SevenNet-l3i5+D3(BJ) (machine-learned potential) predicts that CaZrO3 [P3m1] has a volume of the conventional unit cell (Z = 1) of 63.66 Å³.

r²SCAN gives Ba3MgO4 [P-6m2] a cell volume of 153.4 Å³, a number of atoms in the cell of 8 and a volume per atom of 19.18 Å³.